DFT results

r2SCAN+D4 gives (AsCl4)(BCl4) [P-42m] an E_f of -0.8 eV/atom. r2SCAN+rVV10 predicts that cesium copper bromide (CsCuBr3) [C222_1, no. 20] has an E_f of -1.1 eV/atom. DFT-PBEsol predicts that TiMoCu2 [Pmmm] has an E_f of 0.1 eV/atom. DFT-r2SCAN gives cobalt platinum hydride (CoPtH2) [R-3m, no. 166] an E_f of 0.0 eV/atom. DFT-r2SCAN predicts that YSr2SbO6 [Fm-3m, no. 225] has an E_f of -2.9 eV/atom. DFT-r2SCAN gives the Ba-Pd-Hg compound BaPdHg [P6_3/mmc, no. 194] an E_f of -0.6 eV/atom. DFT-r2SCAN gives potassium vanadium oxide (K3VO4) [I-42m, no. 121] an E_f of -2.3 eV/atom. In experiments on SnF2 (monoclinic, C2/c), the formation enthalpy is -649 kJ/mol. HSE06+D3 predicts that tin fluoride (SnF2) [C2/c, no. 15] has an E_f of -2.3 eV/atom. DFT (LDA) predicts that AlCr4GeC2 [P-6m2, no. 187] (remark: doubtful: it includes the strain energy of another functional's geometry) has an E_f of -0.2 eV/atom. PET-OMat-S (machine-learned potential) predicts that the Mo-W compound MoW2 [Immm, no. 71] has an E_f of 0.4 eV/atom. DFT (LDA) predicts that CaCrSe4 [I41/amd] (remark: doubtful: it includes the strain energy of another functional's geometry) has an E_f of -0.6 eV/atom. DFT-r2SCAN gives the Li-Pd-Zn-In compound LiPdZnIn [F-43m, no. 216] an E_f of -0.5 eV/atom. PET-MAD-S 1.6 (machine-learned potential) predicts that MgPb2Se2Te [I4/mmm, no. 139] has an E_f of -0.8 eV/atom. DFT-r2SCAN gives molybdenum boride (Mo2B7) [P-3m1, no. 164] an E_f of -0.3 eV/atom. Measurements on WTe2 (Pmn21) find a formation enthalpy of -0.131 eV/atom (single crystal, 298.15 K, fluorine combustion calorimetry). r2SCAN+D4 gives tungsten telluride (WTe2) [P-6m2, no. 187] an E_f of -0.1 eV/atom. r2SCAN+U predicts that nickel uranium oxide (Ni4UO8) [C2/m, no. 12] has an E_f of -1.5 eV/atom. DFT-r2SCAN predicts that Y3PaC2H4 [P-3m1, no. 164] has an E_f of -0.7 eV/atom. r2SCAN+rVV10 gives molybdenum phosphide (MoP2) [Cmc2_1, no. 36] an E_f of -0.6 eV/atom. DFT-PBE gives Ti5Ge2C3 [R-3m, no. 166] an E_f of -0.8 eV/atom. DFT-r2SCAN gives cesium gold fluoride (Cs3AuF6) [C2/m, no. 12] an E_f of -2.3 eV/atom. r2SCAN+U predicts that Mg3Ni2F12 [Cmmm] has an E_f of -2.9 eV/atom. Measurements on NbLiO3 (R3c) find a formation enthalpy of -1338 kJ/mol. DFT-HSE06 gives paraelectric NbLiO3 [R-3c, no. 167] an E_f of -2.6 eV/atom. DFT-r2SCAN predicts that PtSiS [P21/c] has an E_f of -0.8 eV/atom. DFT-HSE06 gives magnesium beryllium arsenide (MgBeAs4) [F222, no. 22] an E_f of -0.2 eV/atom. DFT-PBE gives the Ru-Rh compound RuRh [P-6m2, no. 187] an E_f of 0.0 eV/atom. DFT (LDA) predicts that Ge3BrI5 [P3m1] has an E_f of -0.7 eV/atom. r2SCAN+rVV10 predicts that barium hafnium arsenide (BaHfAs2) [P6_3/mmc, no. 194] has an E_f of -1.3 eV/atom. r2SCAN+rVV10 predicts that LiBe2F5 [C2] has an E_f of -3.4 eV/atom. DFT-r2SCAN gives MgAg2Cd [Fm-3m] an E_f of -0.2 eV/atom. r2SCAN+rVV10 predicts that CrTh2N3 [Immm] has an E_f of -1.7 eV/atom. DFT-r2SCAN gives GdCr3B4O12 [R32, no. 155] an E_f of -2.7 eV/atom. r2SCAN+rVV10 gives BiC6F3 [P1, no. 1] (no spin) an E_f of -1.0 eV/atom.